{"formula": "Ti2InN MAX phase", "xc": "r2SCAN with the coupling to phonons", "Sommerfeld coefficient γ in r2SCAN [mJ/(mol K²)]": 7.31}